Nb6MnIn [#200] by r2SCAN → field gradient Vzz (Nb) 10.2 ×10²¹ V/m², field gradient's asymmetry (Nb) 0.61, quadrupole coupling size (Nb) 78.8 MHz, highest NQR line (Nb) 12.7 MHz, field gradient Vzz (Mn) 0.00 ×10²¹ V/m², field gradient Vzz (In) 0.00 ×10²¹ V/m²
Cr2AlB2 [#127] by r2SCAN → field gradient Vzz (Cr) -0.21 ×10²¹ V/m², field gradient's asymmetry (Cr) 0.32, quadrupole coupling size (Cr) 0.775 MHz, highest NQR line (Cr) 0.394 MHz, field gradient Vzz (Al) -0.21 ×10²¹ V/m², field gradient's asymmetry (Al) 0.00
Ba3AlSb3 [Cmce] by r2SCAN+rVV10 → field gradient Vzz (Al) -0.58 ×10²¹ V/m², field gradient's asymmetry (Al) 0.71, quadrupole coupling size (Al) 2.06 MHz, highest NQR line (Al) 0.571 MHz
Y3RhPt2ZnSn2 [#38] by r2SCAN → field gradient Vzz (Sn) -4.81 ×10²¹ V/m², field gradient's asymmetry (Sn) 0.54
Na2SiS3 [P21/c] by r2SCAN → field gradient Vzz (Si) 3.05 ×10²¹ V/m², field gradient's asymmetry (Si) 0.97
CaTiAs2 [#166] by r2SCAN → field gradient Vzz (Ca) -0.13 ×10²¹ V/m², field gradient's asymmetry (Ca) 0.00, quadrupole coupling size (Ca) 0.128 MHz, highest NQR line (Ca) 0.028 MHz, field gradient Vzz (Ti) -1.42 ×10²¹ V/m², field gradient's asymmetry (Ti) 0.00
KAmO4 [C2/c] by r2SCAN → field gradient Vzz (K) -1.55 ×10²¹ V/m², field gradient's asymmetry (K) 0.53, quadrupole coupling size (K) 2.25 MHz, highest NQR line (K) 1.18 MHz
SnBiSb [#156] by r2SCAN+rVV10 → field gradient Vzz (Bi) -0.58 ×10²¹ V/m², field gradient's asymmetry (Bi) 0.00, quadrupole coupling size (Bi) 5.88 MHz, highest NQR line (Bi) 0.980 MHz, field gradient Vzz (Sb) 1.86 ×10²¹ V/m², field gradient's asymmetry (Sb) 0.00
UBr3Cl [C2/m] by r2SCAN+rVV10 → field gradient Vzz (Cl) -5.49 ×10²¹ V/m², field gradient's asymmetry (Cl) 0.76, quadrupole coupling size (Cl) 10.9 MHz, highest NQR line (Cl) 5.93 MHz
CaYGa2 [P4/mmm] by r2SCAN → field gradient Vzz (Ca) -0.42 ×10²¹ V/m², field gradient's asymmetry (Ca) 0.00, quadrupole coupling size (Ca) 0.412 MHz, highest NQR line (Ca) 0.088 MHz, field gradient Vzz (Y) 2.80 ×10²¹ V/m², field gradient's asymmetry (Y) 0.00
Fe4Pd15Sn [#123] by r2SCAN → field gradient Vzz (Sn) 0.48 ×10²¹ V/m², field gradient's asymmetry (Sn) 0.00
MnRhTiS4 [#8] by r2SCAN → field gradient Vzz (Ti) -2.56 ×10²¹ V/m², field gradient's asymmetry (Ti) 0.02, quadrupole coupling size (Ti) 15.3 MHz, highest NQR line (Ti) 3.28 MHz
Li3Y3PaS8 [#166] by r2SCAN → field gradient Vzz (Li) 0.025 ×10²¹ V/m², field gradient's asymmetry (Li) 0.21, quadrupole coupling size (Li) 0.024 MHz, highest NQR line (Li) 0.012 MHz, field gradient Vzz (Y) 1.93 ×10²¹ V/m², field gradient's asymmetry (Y) 0.29
Sr4InN [#63] by r2SCAN+rVV10 → field gradient Vzz (In) 5.46 ×10²¹ V/m², field gradient's asymmetry (In) 0.77, quadrupole coupling size (In) 102 MHz, highest NQR line (In) 16.1 MHz, field gradient Vzz (N) 0.96 ×10²¹ V/m², field gradient's asymmetry (N) 0.88
Cr3RhAs4 [P2/m] by r2SCAN → field gradient Vzz (Rh) 1.05 ×10²¹ V/m², field gradient's asymmetry (Rh) 0.35
Ba3Fe2ZrO8 [#164] by r2SCAN+U → field gradient Vzz (Fe) -9.61 ×10²¹ V/m², field gradient's asymmetry (Fe) 0.00, field gradient Vzz (Zr) -3.80 ×10²¹ V/m², field gradient's asymmetry (Zr) 0.00, quadrupole coupling size (Zr) 16.2 MHz, highest NQR line (Zr) 4.85 MHz
LaSiP [#63] by r2SCAN → field gradient Vzz (P) 5.00 ×10²¹ V/m², field gradient's asymmetry (P) 0.15
Ti2Mo4Al3C3 [#15] by r2SCAN → field gradient Vzz (Ti) 1.81 ×10²¹ V/m², field gradient's asymmetry (Ti) 0.42, quadrupole coupling size (Ti) 10.8 MHz, highest NQR line (Ti) 2.27 MHz
Pu2ICl3 [#12] by r2SCAN+U → field gradient Vzz (I) 7.35 ×10²¹ V/m², field gradient's asymmetry (I) 0.09, quadrupole coupling size (I) 122 MHz, highest NQR line (I) 36.6 MHz
Sc5Rh4Si6 [#71] by r2SCAN → field gradient Vzz (Rh) -4.99 ×10²¹ V/m², field gradient's asymmetry (Rh) 0.87
Tl2HgGeSe4 [#121] by r2SCAN+rVV10 → field gradient Vzz (Tl) -9.10 ×10²¹ V/m², field gradient Vzz (Ge) -0.53 ×10²¹ V/m², field gradient's asymmetry (Ge) 0.00, quadrupole coupling size (Ge) 2.51 MHz, highest NQR line (Ge) 0.419 MHz
Ra2SrOsO6 [I4/m] by r2SCAN → field gradient Vzz (Ra) -2.31 ×10²¹ V/m², field gradient's asymmetry (Ra) 0.09, field gradient Vzz (Sr) -0.58 ×10²¹ V/m², field gradient's asymmetry (Sr) 0.03, quadrupole coupling size (Sr) 4.29 MHz, highest NQR line (Sr) 0.714 MHz
TiNbPd2 [#47] by r2SCAN → field gradient Vzz (Ti) -1.46 ×10²¹ V/m², field gradient's asymmetry (Ti) 0.51, quadrupole coupling size (Ti) 8.70 MHz, highest NQR line (Ti) 1.81 MHz, field gradient Vzz (Nb) 1.62 ×10²¹ V/m², field gradient's asymmetry (Nb) 0.40
Mo4InAlC2 [#187] by r2SCAN → field gradient Vzz (In) -20.3 ×10²¹ V/m², field gradient's asymmetry (In) 0.00, quadrupole coupling size (In) 379 MHz, highest NQR line (In) 63.1 MHz, field gradient Vzz (Al) -3.96 ×10²¹ V/m², field gradient's asymmetry (Al) 0.00
CaPdSi [Pnma] by r2SCAN → field gradient Vzz (Ca) 1.12 ×10²¹ V/m², field gradient's asymmetry (Ca) 0.39, quadrupole coupling size (Ca) 1.10 MHz, highest NQR line (Ca) 0.232 MHz, field gradient Vzz (Pd) 6.43 ×10²¹ V/m², field gradient's asymmetry (Pd) 0.44
Al2TiCl8 [#14] by r2SCAN+U+rVV10 → field gradient Vzz (Al) -1.69 ×10²¹ V/m², field gradient's asymmetry (Al) 0.42, quadrupole coupling size (Al) 6.00 MHz, highest NQR line (Al) 1.74 MHz, field gradient Vzz (Ti) -5.74 ×10²¹ V/m², field gradient's asymmetry (Ti) 0.45
KYP2O7 [P21/c] by r2SCAN → field gradient Vzz (K) -1.41 ×10²¹ V/m², field gradient's asymmetry (K) 0.80, quadrupole coupling size (K) 2.05 MHz, highest NQR line (K) 1.13 MHz, field gradient Vzz (Y) 4.55 ×10²¹ V/m², field gradient's asymmetry (Y) 0.80
Sc2ZrZn [P4/mmm] by r2SCAN → field gradient Vzz (Sc) -0.60 ×10²¹ V/m², field gradient's asymmetry (Sc) 0.00, quadrupole coupling size (Sc) 3.21 MHz, highest NQR line (Sc) 0.688 MHz, field gradient Vzz (Zr) -0.05 ×10²¹ V/m², field gradient's asymmetry (Zr) 0.00
AgCuAl2Te4 [#82] by r2SCAN+rVV10 → field gradient Vzz (Ag) 0.82 ×10²¹ V/m², field gradient's asymmetry (Ag) 0.00, field gradient Vzz (Cu) 1.01 ×10²¹ V/m², field gradient's asymmetry (Cu) 0.00, quadrupole coupling size (Cu) 5.39 MHz, highest NQR line (Cu) 2.69 MHz
TiTaRh6 [#123] by r2SCAN → field gradient Vzz (Ti) -0.02 ×10²¹ V/m²
Y2ScAg6 [#12] by r2SCAN → field gradient Vzz (Y) 1.25 ×10²¹ V/m², field gradient's asymmetry (Y) 0.29, field gradient Vzz (Sc) 1.02 ×10²¹ V/m², field gradient's asymmetry (Sc) 0.43, quadrupole coupling size (Sc) 5.44 MHz, highest NQR line (Sc) 1.14 MHz
PdRh2Te2 [#72] by r2SCAN → field gradient Vzz (Pd) -9.60 ×10²¹ V/m², field gradient's asymmetry (Pd) 0.50, quadrupole coupling size (Pd) 153 MHz, highest NQR line (Pd) 44.0 MHz, field gradient Vzz (Rh) 5.36 ×10²¹ V/m², field gradient's asymmetry (Rh) 0.26